Simulation summary

Crystal; Symmetry; Case; Theory; Remark; Result
baddeleyite (ZrO2); -; V_Zr–Ta_Zr complex; DFT-r2SCAN; "the host may rearrange around Ta_Zr–v_Zr(+1); the host may rearrange around v_Zr(0); v_Zr can rearrange into a lower defect"; pair binding energy (positive = bound) for Ta_Zr^{+} + V_Zr^{0} → (Ta_Zr-V_Zr)^{+} 0.23 eV
Cr1 S3 Si1; R-3; -; r²SCAN with spin–orbit coupling; -; magnetocrystalline anisotropy energy per unit volume 0.014 MJ/m³
amorphous SiO2/largely crystalline HfO2 stack with an Ga–W oxide layer, 75% Ga and 25% W; -; -; r²SCAN with HSE06's opening; a learned potential made the glass; theoretical energy gap of the slab 4.212 eV
platinum germanide (Pt3Ge); I4/mcm; -; HSE06 with spin–orbit coupling; -; "Seebeck coefficient along a at zero doping and T = 300 K 57 μV K⁻¹; Seebeck coefficient along a at zero doping and T = 600 K 32 μV K⁻¹; Seebeck coefficient along a at zero doping and T = 900 K 14 μV K⁻¹; intrinsic c-axis thermopower at 300 K 40 μV K⁻¹; intrinsic c-axis thermopower at 600 K 44 μV K⁻¹; intrinsic c-axis thermopower at 900 K 40 μV K⁻¹"